crystal; space group; system; method; remark; result
CoIn2Sc3; P4/mmm, No. 123; neutral Sc monovacancy (12-fold site), 24 atoms per supercell; GGA-PBEsol; doubtful; electronic density of states near the Fermi level (within about 0.4 eV) 0.639 states/eV per atom
Ta2Pt9In; P4/mmm; neutral Ta-on-Pt antisite (site 4 of 4), 24-atom cell; optB88-vdW; -; electronic density of states near the Fermi level (within about 0.4 eV) 0.518 states/eV per atom
InLu2O6Sn3; C2/m, No. 12; biaxial ε∥ = -1%, (010) plane; GGA-PBEsol; -; "electronic density of states near the Fermi level (within about 0.4 eV) 0.132 states/eV per atom; energy difference ΔE with respect to the unstrained lattice 2.322 meV per atom; mean in-plane stress σ∥ (positive = tensile) -2.301 GPa"
Hf3TaV2; P4mm, No. 99; -; HSEsol; -; "electronic density of states near the Fermi level (within about 0.4 eV) 0.877 states/eV per atom; ΔH_mix relative to Ta2V (P4/nmm) and Hf2V (P4/nmm) 59.33 meV per atom"
ordered Zr0.5Ti0.5Si2; P-1, No. 2; [100], [010] shear strain component = +1.5%; r²SCAN; -; "electronic density of states near the Fermi level (within about 0.4 eV) 0.278 states/eV per atom; energy difference ΔE with respect to the unstrained lattice 1.095 meV per atom; shear stress 1.495 GPa"
VCuGa2; P4/mmm; neutral C interstitial, 32-atom cell; r²SCAN; -; electronic density of states near the Fermi level (within about 0.4 eV) 0.380 states/eV per atom
PdPt14W; P4/mmm, No. 123; -; r2SCAN+SOC; -; electronic density of states near the Fermi level (within about 0.4 eV) 1.089 states/eV per atom
Ag4Cu; I4/mmm, No. 139; -; rev-vdW-DF2; -; electronic density of states near the Fermi level (within about 0.4 eV) 0.261 states/eV per atom
CrWZr10; P-1, No. 2; -; HISS; -; electronic density of states near the Fermi level (within about 0.4 eV) 0.915 states/eV per atom
AISe (AgInSe2); R-3m, No. 166; Bi atom occupying a Se lattice site, substituted fraction x = 1/26; HSE06; doubtful: the run may have ended in a false, metastable or unconverged electronic or spin state; electronic density of states near the Fermi level (within about 0.4 eV) 0.210 states/eV per atom
FePtNi4; P2/m; -; HISS; -; "electronic density of states near the Fermi level (within about 0.4 eV) 0.249 states/eV per atom; spin polarization P close to the Fermi level -22.20 %; maximum local spin moment 3.557 μ_B"
FeCo3Pd4Ni6; Pm; -; HSE06; doubtful: the cell isn't fully relaxed; "electronic density of states near the Fermi level (within about 0.4 eV) 0.318 states/eV per atom; spin polarization P close to the Fermi level -27.95 %; maximum local spin moment 3.457 μ_B"
Mn5Si3-type pentaniobium trisilicide; -; K atom occupying a Nb lattice site (8-fold site), substituted fraction x = 1/20; GAM; -; electronic density of states near the Fermi level (within about 0.4 eV) 0.709 states/eV per atom
GeSb3Zr5; P63/mcm, No. 193; -; r2SCAN+D3(BJ)-ATM; -; electronic density of states near the Fermi level (within about 0.4 eV) 0.445 states/eV per atom
Cu4DyIn; F-43m, No. 216; Ag atom occupying an In lattice site, substituted fraction x = 1/4; r²SCAN; doubtful: the cells may be in different spin or electronic states, so their differences needn't come from the stated change; "electronic density of states near the Fermi level (within about 0.4 eV) 0.919 states/eV per atom; spin polarization P close to the Fermi level -60.62 %; net magnetic moment of the simulation cell (spin only) 19.3 μ_B; maximum local spin moment 4.727 μ_B"
CoAgAu5; R3m; spins ferromagnetic; v2-sregTM; -; "electronic density of states near the Fermi level (within about 0.4 eV) 0.452 states/eV per atom; spin polarization P close to the Fermi level -40.03 %; maximum local spin moment 1.925 μ_B"